When La3Mg3TlIn2 [P-62m] is calculated with r2SCAN meta-GGA, the LSPR quality factor −ε′/ε″ (λ = 633 nm) is 0.20, the solar absorptance αs (opaque) is 40 %, the visible light transmittance of a 10 nm film is 20 %, the energy width ΔE of the hyperbolic window is 0.00 eV and the interband ε2 averaged over 800–2500 nm is 36.